DFT results

## RuRh3Al4 (P4/mmm, No. 123)
LDA results
lowest Γ-point phonon frequency excluding acoustic modes (imaginary reported as negative): 145.3 cm-1

## MnZr3N5 (P2_1/c, No. 14)
r2SCAN+rVV10 results
V/N: 12.8 Å³/atom

## Ba2TeSe2 (I4/mmm)
HSE06 results
onset of the high-absorption region (α ≥ 10/μm): 2.718 eV
reflectance (589 nm): 23.47 %
n at 589 nm: 2.880
optical constant k at λ = 589 nm: 0.000
n at 193 nm: 1.912
optical constant k at λ = 193 nm: 1.519

## C54 titanium disilicide (Fddd, No. 70), +2.4% uniaxial strain along [001], other dimensions held
HSE06 results
electronic DOS in a window of about ±0.2 eV centered on the Fermi energy: 0.306 states/eV per atom

## CaPd4P2 (P4_2/mnm, No. 136), scandium incorporated on the calcium sublattice (Sc_Ca), 1 in 4
r2SCAN results
substitution energy: 0.13 eV

## kyawthuite (BiSbO4) (C2/c), (100) surface
r2SCAN results
remark: may be polar
surface energy σ: 1.69 J/m2

## gadolinium(III) oxide (Ia-3, No. 206)
revPBE+D3 results
enthalpy of formation: -3.46 eV per atom
expt.: formation enthalpy -1819.6 kJ/mol (298.15 K)

## Co6NiTa2Ti2 (P3m1, No. 156)
HSE06 results
calculated band-gap energy: 0.00 eV

## Sr2O(CN2) (R-3m), F on O's site, in the growth that favours it most
r2SCAN with HSE06 band edges results
remark: further charges may be stable
charge-state +1 formation energy (EF at the VB maximum): -2.87 eV
charge-state -1 formation energy (EF at the VB maximum): 6.54 eV

## α-magnesium pyrovanadate, hydrogen interstitial defect (H_i)
r2SCAN with HSE06 band edges results
number of unpaired electrons per defect of charge +1: 0.00
number of unpaired electrons per defect of charge 0: 1

## BaCa3Cu (Pm-3m, No. 221)
r2SCAN results
absorption cross section per unit volume of a small sphere in water from 400 to 700 nm: 50 μm²/μm³
absorption cross section per unit volume of a small sphere in water from 700 to 1350 nm: 8.3 μm²/μm³

## Ca3Au4In2 (C2/m, No. 12)
r2SCAN results
Im ε_inter at ħω = 3 eV: 6.8
Im ε_inter at ħω = 5 eV: 6.1